Compound & Space group & Theory & Result \\
\hline
Li$_{3}$CrH$_{2}$O$_{2}$ & Cmmm & r²SCAN + spin-orbit coupling & orbital moments (spins along b, Cr) -0.022 μB; orbital moments (spins along a, Cr) -0.022 μB \\
Zr$_{4}$VFe$_{5}$ & P4/mmm & r²SCAN + spin-orbit coupling & orbital moments (spins along c, V) -0.027 μB; orbital moments (spins along a, V) -0.032 μB \\
TiAgAl & Imma & r²SCAN + spin-orbit coupling & orbital moments (spins along a, Ag) 0.005 μB; orbital moments (spins along b, Ag) 0.003 μB \\
MoMnIr$_{2}$ & P4/mmm & r²SCAN + spin-orbit coupling & orbital moments (spins along [110], Mn) 0.058 μB \\
HfMn2SiC & Cmcm & r²SCAN + spin-orbit coupling & orbital moments (spins along a, Hf) -0.002 μB \\
Sr$_{4}$Fe$_{3}$ReO$_{12}$ & Im$\bar{3}$m & r²SCAN + spin-orbit coupling & orbital moments (spins along a, Fe) 0.017 μB \\
YZrCo$_{2}$Zn & Imm2 & r²SCAN + spin-orbit coupling & orbital moments (spins along b, Co) 0.048 μB; orbital moments (spins along c, Co) 0.051 μB \\
BaNiS$_{2}$ & P4/nmm & r²SCAN + spin-orbit coupling & orbital moments (spins along [1 −1 0], Ni) 0.078 μB; orbital moments (spins along [110], Ni) 0.076 μB \\
YTaFe$_{2}$ & P4/mmm & r²SCAN + spin-orbit coupling & orbital moments (spins along c, Fe) 0.055 μB; orbital moments (spins along [110], Fe) 0.064 μB \\
CuPdO$_{3}$ & P$\bar{1}$ & r²SCAN + spin-orbit coupling & orbital moments (spins along [1 0.71 −0.77], Cu) 0.022 μB; orbital moments (spins along [1 0.71 −0.77], Pd) 0.000 μB; orbital moments (spins along [0.27 0.19 1], Cu) 0.028 μB; orbital moments (spins along [0.27 0.19 1], Pd) 0.002 μB \\
Ga2CrSbO8 & Cmmm & r²SCAN + spin-orbit coupling & orbital moments (spins along b, Cr) -0.013 μB; orbital moments (spins along c, Cr) -0.016 μB \\
Zr$_{2}$VMn$_{3}$ & R$\bar{3}$m & r²SCAN + spin-orbit coupling & orbital moments (spins along c, V) -0.037 μB; orbital moments (spins along a, V) -0.024 μB \\
SrLaMg$_{2}$Co & P4/mmm & r²SCAN + spin-orbit coupling & orbital moments (spins along a, Co) 0.031 μB \\
SrCrF$_{6}$ & R$\bar{3}$ & r²SCAN + spin-orbit coupling & orbital moments (spins along c, Cr) -0.022 μB \\
SrCrN$_{3}$ & Cmcm & r²SCAN + spin-orbit coupling & orbital moments (spins along b, Cr) -0.008 μB; orbital moments (spins along a, Cr) -0.014 μB \\
CsCuVCl$_{6}$ & C2 & r²SCAN + spin-orbit coupling & orbital moments (spins along b, Cu) 0.023 μB; orbital moments (spins along b, V) -0.033 μB \\